{"formula": "1L α-In2Se3 (octahedral In down) contacted by In(101)", "xc": "r²SCAN+rVV10", "energy per unit area to separate the interface into unrelaxed slabs [J/m^2]": 0.532, "interface distance d [Å]": 2.941, "WF of the contact [eV]": 3.976}